formula; space group; functional; remark; result
CaAg₂Te₂; P3̄m1, No. 164; r2SCAN+SOC; -; "Seebeck coefficient along a at zero doping and T = 900 K -328 μV/K; thermopower S (undoped, c direction, 900 K) -465 μV/K"
Au₂TeS; Cm, No. 8; HSE06+SOC; -; "intrinsic Seebeck coefficient along the least conductive principal axis at 300 K 103 μV/K; intrinsic Seebeck coefficient along the least conductive principal axis at 600 K 97 μV/K; intrinsic Seebeck coefficient along the least conductive principal axis at 900 K 67 μV/K"
AgCuIn₂S₄; I4̄, No. 82; r2SCAN+SOC; The undoped crystal's own electrons and holes change the coefficient by 10 μV/K or more up to 10¹⁹ per cm³ at 600 K and up to 10¹⁹ at 900 K, and the second set's often at heavier doping and lower temperature too. Those values, of which some even have their sign reversed, hang on the gap, and on giving electrons and holes the same relaxation time. r2SCAN usually makes a gap too narrow. HSE06 gives these bands a gap of 1.26 eV; "Seebeck coefficient α at 300 K without doping -594 μV/K; Seebeck coefficient α at 600 K without doping -288 μV/K; Seebeck coefficient α at 900 K without doping -192 μV/K"
Li₂CdSn; F4̄3m, No. 216; r2SCAN+SOC; The undoped crystal's own electrons and holes change the coefficient by 10 μV/K or more up to 10²⁰ per cm³ at 300 K, up to 10²⁰ at 600 K and up to 10²⁰ at 900 K, and the second set's often at heavier doping and lower temperature too. Those values hang on the overlap, and on giving electrons and holes the same relaxation time. r2SCAN can close a real gap. HSE06 gives these bands no gap; "Seebeck coefficient α at 300 K without doping 23 μV/K; Seebeck coefficient α at 600 K without doping 33 μV/K; Seebeck coefficient α at 900 K without doping 27 μV/K"
CaCu2Si2; I4/mmm; r2SCAN+SOC; The undoped crystal's own electrons and holes change the coefficient by 10 μV/K or more up to 10²¹ per cm³ at 300 K, up to 10²¹ at 600 K and up to 10²¹ at 900 K, and the second set's often at heavier doping and lower temperature too. Those values hang on the overlap, and on giving electrons and holes the same relaxation time. r2SCAN can close a real gap; "Seebeck coefficient α at 300 K without doping 1 μV/K; Seebeck coefficient α at 600 K without doping 3 μV/K; Seebeck coefficient α at 900 K without doping 4 μV/K"
Ag₂CdGeTeSe₃; Cm, No. 8; r2SCAN+SOC; The undoped crystal's own electrons and holes change the coefficient by 10 μV/K or more up to 10¹⁸ per cm³ at 300 K, up to 10¹⁹ at 600 K and up to 10²⁰ at 900 K, and the second set's often at heavier doping and lower temperature too. Those values, of which some even have their sign reversed, hang on the gap, and on giving electrons and holes the same relaxation time. r2SCAN usually makes a gap too narrow. HSE06 gives these bands a gap of 0.65 eV; "undoped thermopower at 300 K with ∇T along the direction of best electrical conduction -81 μV/K; undoped thermopower at 600 K with ∇T along the direction of best electrical conduction -23 μV/K; undoped thermopower at 900 K with ∇T along the direction of best electrical conduction 1 μV/K; intrinsic thermopower along the second most conductive direction at 300 K -305 μV/K; intrinsic thermopower along the second most conductive direction at 600 K -181 μV/K; intrinsic thermopower along the second most conductive direction at 900 K -129 μV/K"
CuGaOS; P2₁/c, No. 14; HSE06+SOC; -; "undoped thermopower at 900 K with ∇T along the direction of best electrical conduction -666 μV/K; intrinsic thermopower along the second most conductive direction at 900 K -395 μV/K; intrinsic Seebeck coefficient along the least conductive principal axis at 900 K -471 μV/K"
Mg₈ZnN₆; P6₃/mcm, No. 193; r2SCAN+SOC; -; Seebeck coefficient α at 900 K without doping -657 μV/K
ScGeSe₃; Cmc2₁, No. 36; HSE06+SOC; -; "Seebeck coefficient α at 300 K without doping 3 μV/K; Seebeck coefficient α at 600 K without doping 4 μV/K; Seebeck coefficient α at 900 K without doping 3 μV/K"
zinc telluride (ZnTe); Cmcm, No. 63; r2SCAN+SOC; The undoped crystal's own electrons and holes change the coefficient by 10 μV/K or more up to 10²¹ per cm³ at 300 K, up to 10²¹ at 600 K and up to 10²¹ at 900 K, and the second set's often at heavier doping and lower temperature too. Those values hang on the overlap, and on giving electrons and holes the same relaxation time. r2SCAN can close a real gap; "Seebeck coefficient α at 300 K without doping 9 μV/K; Seebeck coefficient α at 600 K without doping 16 μV/K; Seebeck coefficient α at 900 K without doping 20 μV/K"
CuCdAlTe₃; Cm, No. 8; r2SCAN+SOC; The undoped crystal's own electrons and holes change the coefficient by 10 μV/K or more up to 10¹⁸ per cm³ at 900 K, and the second set's often at heavier doping and lower temperature too. Those values hang on the gap, and on giving electrons and holes the same relaxation time. r2SCAN usually makes a gap too narrow. HSE06 gives these bands a gap of 1.36 eV; "undoped thermopower at 600 K with ∇T along the direction of best electrical conduction -203 μV/K; undoped thermopower at 900 K with ∇T along the direction of best electrical conduction -205 μV/K; intrinsic thermopower along the second most conductive direction at 600 K -489 μV/K; intrinsic thermopower along the second most conductive direction at 900 K -268 μV/K; intrinsic Seebeck coefficient along the least conductive principal axis at 600 K -753 μV/K; intrinsic Seebeck coefficient along the least conductive principal axis at 900 K -474 μV/K"
ZrRhP; Pnma, No. 62; HSE06+SOC; -; "thermopower S (undoped, c direction, 300 K) 4 μV/K; thermopower S (undoped, c direction, 600 K) -15 μV/K; thermopower S (undoped, c direction, 900 K) -31 μV/K"
PdB₂O₄; I4̄2d, No. 122; r2SCAN+SOC; "The undoped crystal's own electrons and holes change the coefficient by 10 μV/K or more up to 10¹⁹ per cm³ at 900 K, and the second set's often at heavier doping and lower temperature too. Those values hang on the gap, and on giving electrons and holes the same relaxation time. r2SCAN usually makes a gap too narrow. HSE06 gives these bands a gap of 2.92 eV; The holes are so heavy that they may hop rather than move in bands, which the calculation assumes"; "Seebeck coefficient along a at zero doping and T = 600 K -850 μV/K; Seebeck coefficient along a at zero doping and T = 900 K -624 μV/K; thermopower S (undoped, c direction, 600 K) -20 μV/K"
η-Ta₂N₃; Pnma, No. 62; HSE06+SOC; -; "Seebeck coefficient along a at zero doping and T = 300 K 4 μV/K; Seebeck coefficient along a at zero doping and T = 600 K 7 μV/K; Seebeck coefficient along a at zero doping and T = 900 K 8 μV/K; thermoelectric power of the undoped crystal parallel to the b axis at 300 K 6 μV/K; thermoelectric power of the undoped crystal parallel to the b axis at 600 K 10 μV/K; thermoelectric power of the undoped crystal parallel to the b axis at 900 K 15 μV/K"
NbSiAs; P4/nmm, No. 129; HSE06+SOC; -; "Seebeck coefficient along a at zero doping and T = 300 K 10 μV/K; Seebeck coefficient along a at zero doping and T = 600 K 2 μV/K; Seebeck coefficient along a at zero doping and T = 900 K -2 μV/K; thermopower S (undoped, c direction, 300 K) -18 μV/K; thermopower S (undoped, c direction, 600 K) -40 μV/K; thermopower S (undoped, c direction, 900 K) -50 μV/K"
SrPdP2O7; Imma; r2SCAN+SOC; The undoped crystal's own electrons and holes change the coefficient by 10 μV/K or more up to 10¹⁹ per cm³ at 900 K, and the second set's often at heavier doping and lower temperature too. Those values hang on the gap, and on giving electrons and holes the same relaxation time. r2SCAN usually makes a gap too narrow. HSE06 gives these bands a gap of 2.55 eV; "Seebeck coefficient α at 600 K without doping 692 μV/K; Seebeck coefficient α at 900 K without doping 511 μV/K"